Zr6InAl (Pm-3)
functional: r²SCAN
imaginary dielectric function ε2 (interband only) at 0.5 eV: 118
imaginary dielectric function ε2 (interband only) at 0.75 eV: 66
imaginary dielectric function ε2 (interband only) at 1 eV: 50
imaginary dielectric function ε2 (interband only) at 1.25 eV: 43
imaginary dielectric function ε2 (interband only) at 1.5 eV: 27
imaginary dielectric function ε2 (interband only) at 2 eV: 23

monoclinic GdCsSeS (P2/m), (1,1) superlattice
functional: r²SCAN
magnetic moment per atom: 1.75 μ_B/atom